Computed values

r²SCAN+U gives CrMnK2O4 [I-4] a density of 3.26 g/cm³.

r²SCAN+rVV10 predicts that TlRb2Sb [Fm-3m] has a density of 5.37 g/cm³, an energy above competing phases of 152 meV/atom and a cohesive energy of 1.98 eV/atom.